{"formula": "LaCu3Co4O12", "sg": "Im-3", "case": "300 K", "xc": "r2SCAN+U", "isotopically pure lattice thermal conductivity [W/(m K)]": 28, "isochoric heat capacity [MJ/(m³ K)]": 3.24, "heat capacity weighted anharmonic linewidth percent of frequency": 0.72, "cubic forces at classical thermal displacements percent of harmonic": 13}